First-principles data

Formula, Symmetry, Case, Method, Result
β-SnLi, -, -, PBEsol + SOC, superconducting temperature at other mu star (0.10) 0.51 K; superconducting temperature at other mu star (0.16) 0.00 K
Bi4Au3Y3, I-43d, "temperature: 300, bands: hse06, carriers: holes, doping: 19", strained cells' stresses (r2SCAN+rVV10), "longitudinal modulus, as AMSET was given it 133 GPa"